| formula | space group | case | theory | result | experimental value |
|---|---|---|---|---|---|
| Cs4HCl2Br | P2/m | - | r2SCAN+D4 | lowest zone-center optical phonon frequency (negative if imaginary) 25.23 cm⁻¹; mean clamped-ion dielectric constant 2.457; mean long-wavelength refractive index 1.568 | - |
| ordered Mg₀.₅Hg₀.₅S | Pmc2₁ | - | PET-OMAD-S (machine-learned potential) | lowest zone-center optical phonon frequency (negative if imaginary) 21.21 cm⁻¹; κl,avg (300 K) 1.428 W/(m·K); mean phonon thermal conductivity κph at 300 K, excluding phonon-isotope scattering 1.444 W/(m·K) | - |
| S | C2221 | - | rVV10 | lowest zone-center optical phonon frequency (negative if imaginary) 77.13 cm⁻¹ | - |
| Al2Ti2O7 | C2/m | - | MACE-MPA-0 (machine-learned potential) | lowest zone-center optical phonon frequency (negative if imaginary) -191.6 cm⁻¹ | - |
| Rh₃YP | I4mm | - | PBEsol | lowest zone-center optical phonon frequency (negative if imaginary) 118.1 cm⁻¹; phonon resistivity ρph perpendicular to c at T = 300 K 26.19 uOhm cm; c-axis resistivity due to electron-phonon scattering at 300 K 25.21 uOhm cm; λe-ph 0.275; electronic mean free path ℓ at 300 K 7.041 nm | - |
| ZnHgCd₂Se₄ | Cm | - | PET-OMat-S (machine-learned potential) | lowest zone-center optical phonon frequency (negative if imaginary) 26.43 cm⁻¹ | - |
| Hf₂Ge | I4/mcm | shear strain of +1.5% between the [001] and [110] directions | PET-OMAD-S (machine-learned potential) | lowest zone-center optical phonon frequency (negative if imaginary) 80.97 cm⁻¹ | - |
| zinc germanium phosphide | Pna2₁ | - | r²SCAN | lowest zone-center optical phonon frequency (negative if imaginary) 78.59 cm⁻¹; mean clamped-ion dielectric constant 10.19; mean long-wavelength refractive index 3.192 | ZnGeP2 (chalcopyrite, I-42d): electronic permittivity 10.07, refractive index 3.09 |
| Cu₃GeN | Pm-3m | - | r²SCAN | lowest zone-center optical phonon frequency (negative if imaginary) -79.57 cm⁻¹ | - |
| InGeGaTe₃ | I4mm | biaxially strained by +2% in the (100) plane | PET-OMat-S (machine-learned potential) | lowest zone-center optical phonon frequency (negative if imaginary) -71.64 cm⁻¹ | - |
| Hf₂CuAs₃ | P-4m2 | - | HSE06 | lowest zone-center optical phonon frequency (negative if imaginary) 60.40 cm⁻¹ | - |
| B2 potassium hydride | - | biaxially strained by +2.4% in the (001) plane | HSE06 | lowest zone-center optical phonon frequency (negative if imaginary) 335.2 cm⁻¹ | - |
| K2AgIrCl6 | P-3m1 | +1% uniaxial strain along [1-100] | r²SCAN | lowest zone-center optical phonon frequency (negative if imaginary) -29.85 cm⁻¹ | - |
| C49 zirconium disilicide | - | -1.5% strain applied along the [100] axis | PET-OMat-S (machine-learned potential) | lowest zone-center optical phonon frequency (negative if imaginary) 156.0 cm⁻¹ | - |
| Ag₃Fr₂Cl₅ | C2/m | at the lattice parameters of Fr₂Na₃Cl₅ | r²SCAN | lowest zone-center optical phonon frequency (negative if imaginary) -46.79 cm⁻¹ | - |
| Ti₂YLiO₆ | R3 | - | SevenNet-l3i5 (machine-learned potential) | lowest zone-center optical phonon frequency (negative if imaginary) 168.6 cm⁻¹ | - |